First-principles data

formula; symmetry; functional; result
Ag2ScLa2; #127; DFT (r2SCAN); "states at the Fermi level per eV per atom of its element (La 5d) 1.46; states at the Fermi level per eV per atom of its element (La 4f) 0.17; states at the Fermi level per eV per atom of its element (Sc 3d) 1.35; states at the Fermi level per eV per atom of its element (Ag 4d) 0.042"
In3Pt4YSr2; #115; DFT (r2SCAN); "width of hyperbolic range 0.00 eV; mean interband ε2 from 800 to 2500 nm 37"